Simulation summary

At the PBEsol level, In3Ga2P2Sb3 (space group C2) shows an elastic Debye temperature θD of 254.0 K.
According to r2SCAN, SmRu2Si2 (space group I4/mmm) has an electron occupation of the 5d subshell per samarium atom of 2.0, a barycentre of the filled part of the Sm 5d band referenced to the Fermi energy of -2.73 eV, an electron occupation of the 4d subshell per ruthenium atom of 7.5, a barycentre of the filled part of the Ru 4d band referenced to the Fermi energy of -2.46 eV, an electron occupation of the 3p subshell per silicon atom of 2.7 and a barycentre of the filled part of the Si 3p band referenced to the Fermi energy of -3.45 eV.
According to r2SCAN, Y2PtCu3Ge4 (space group P-4m2) has an electron occupation of the 4s subshell per germanium atom of 1.5, a barycentre of the filled part of the Ge 4s band referenced to the Fermi energy of -9.14 eV, an electron occupation of the 4p subshell per germanium atom of 3.1 and a barycentre of the filled part of the Ge 4p band referenced to the Fermi energy of -3.71 eV.
According to r2SCAN+U shifted to the HSE06 gap, InGa2MoO6 (space group C2/c) has a calculated onset energy in excess of the band gap Eg of 1.32 eV, a direct optical absorption onset E_onset at 10 μm⁻¹ of 4.39 eV, an absorption coefficient at 589 nm from direct transitions of 0.13 per μm and an ideal solar cell efficiency for a 0.5 μm thick absorber with direct absorption only of 6.6 %.